r2SCAN+rVV10 gives YSbI6 (C2) a mean electron effective mass of 1.20 m_e.
r2SCAN+rVV10 gives non-crystalline As19Sb50S31 (at.%) (remark: a learned potential made the glass) a density of 5.00 g/cm³.